Simulation summary

## PdAuTeO6 (space group No. 15)
DFT-r2SCAN results
vibrational entropy (50 K): 14.4 J/(mol K)
vibrational entropy (100 K): 46.8 J/(mol K)
vibrational entropy (200 K): 114.3 J/(mol K)
vibrational entropy (298 K): 174.6 J/(mol K)
vibrational entropy (600 K): 307.8 J/(mol K)
vibrational entropy (1000 K): 417.6 J/(mol K)

## Ca2PtZn3Ge4 (space group No. 115)
DFT-r2SCAN results
energy above hull: 69 meV/atom
cohesive energy: 3.44 eV/atom
states at Fermi level: 0.34 per eV per atom
unenhanced Sommerfeld coefficient: 8.0 mJ/(mol K²)
density: 6.68 g/cm³
formation energy with spin-orbit coupling: -0.452 eV/atom